monoclinic InAgAu2 [C2/m] by DFT (LDA) (remark: doubtful: it includes the strain energy of another functional's geometry) => formation energy from the elements -0.1 eV atom⁻¹
orthorhombic Al2GaScN4 [Cmmm] by DFT-PBEsol => formation energy from the elements -1.2 eV atom⁻¹
CaSnBi2O8 [Cmmm] by SCAN (remark: doubtful: it includes the strain energy of another functional's geometry) => formation energy from the elements -1.5 eV atom⁻¹
trigonal Mo2PuKO8 [P-3m1] by DFT-r2SCAN => formation energy from the elements -2.5 eV atom⁻¹
trigonal Au2ScYGe2 [P3m1] by DFT-r2SCAN => formation energy from the elements -0.9 eV atom⁻¹
Ti2Cd [I4/mmm] by DFT-r2SCAN => formation energy from the elements -0.1 eV atom⁻¹
tetragonal GaNb2PbSb2 [P-4m2] by DFT-HSE06 => formation energy from the elements -0.2 eV atom⁻¹
double perovskite cesium sodium bismuth chloride by revPBE => formation energy from the elements -1.6 eV atom⁻¹